Calculated properties

compound, symmetry, theory, remark, result
ZrOS, P213, GGA-PBE, -, net magnetic moment 0.00 μB/formula unit
CsKNa2Te2, "P4mm, No. 99", r²SCAN+rVV10, -, magnetic moment per formula unit 0.00 μB
Ba2Ag6S5, P-1, r²SCAN+rVV10, -, total spin moment 0.00 μB/formula unit
Mo4O11, Pc, r²SCAN+U, -, total magnetic moment 0.50 μB/formula unit
ThPt2Si2, "I4/mmm, No. 139", r2SCAN meta-GGA, -, net moment 0.00 μB/formula unit
Co2Ag3Ni3, "Amm2, No. 38", HSE03, another spin order may be lower, net magnetic moment 6.29 μB/formula unit
VCoSi, P-62m, HLE17, -, total magnetic moment 2.06 μB per formula unit
YCo2As2, I4/mmm, HSE06 hybrid DFT, -, total spin moment 1.99 μB/formula unit
antipovite (Cu5O2(PO4)2), -, r2SCAN meta-GGA, -, net magnetic moment 0.00 μB/formula unit
LiSi2N3, "P3_1, No. 144", r2SCAN meta-GGA, -, net moment 0.00 μB/formula unit
Y2ScSi2, "Immm, No. 71", r2SCAN meta-GGA, -, magnetic moment 0.00 μB per formula unit
TaNbCo4, "P-3m1, No. 164", AM05, another spin order may be lower, net moment m per formula unit 2.32 μ_B
ReMoSSe3, "P3m1, No. 156", r2SCAN meta-GGA, another spin order may be lower, total magnetic moment 0.96 μB per formula unit
KGdZr4S6, "P-3m1, No. 164", r2SCAN meta-GGA, -, magnetic moment per formula unit 0.00 μB
CuCrF6, "P-1, No. 2", HSE06 hybrid DFT, -, total magnetic moment 3.00 μB per formula unit
Ir2Ni12CuAg, "Cmmm, No. 65", BEEF-vdW, another spin order may be lower, magnetic moment per formula unit 8.44 μB
InSbO2F4, "P2_1/c, No. 14", r²SCAN+rVV10, -, net moment per formula unit 0.00 μB
KCl3 (potassium trichloride), "P4/mmm, No. 123", r²SCAN+rVV10, -, net moment 0.00 μB/formula unit
Cu7O8, "Immm, No. 71", r2SCAN meta-GGA, -, magnetic moment per formula unit 1.31 μB
Sr2NbO3N, Cmcm, r2SCAN meta-GGA, -, magnetic moment per formula unit 0.00 μB
BaLaMgRuO6, R3, r2SCAN meta-GGA, -, magnetic moment 0.00 μB/formula unit
TaTi2, "Fd-3m, No. 227", rev-vdW-DF2+SOC, another spin order may be lower, total magnetic moment per formula unit 1.46 μB
VP2S6, "R3, No. 146", rev-vdW-DF2, another spin order may be lower, total spin moment 1.00 μB per formula unit
CaAgI3, "R-3m, No. 166", r²SCAN+rVV10, -, net moment per formula unit 0.00 μB